Computed values

Rb2AuI (Cmcm) by WC => unit cell volume (16 atoms) 660.5 Å³
LaAsSe (Pnma) by r²SCAN+rVV10 => volume of the conventional unit cell 305.5 Å³, number of atoms in the cell 12
RbK2TlI4 (P2/m) by hybrid DFT (HSE06) => cell volume V 375.3 Å³, number of atoms in the cell 8
LiAu2 (Cmcm) by DFT (r2SCAN) => cell volume V (12 atoms) 193.3 Å³
Hf2CAs (R3m) by DFT-PBEsol => volume of the unit cell (hexagonal axes, Z = 3) 185.4 Å³
Er4Mn13B4 (Cmmm) by DFT-PBE => unit cell volume 623.7 Å³, number of atoms in the cell 42
PtAuHg2Ge2 (R-3m) by DFT-PBE => cell volume V (hexagonal axes, Z = 3) 400.5 Å³
KTaO2 (P6_3/mmc) by DFT-PBEsol => conventional cell volume (Z = 2) 98.82 Å³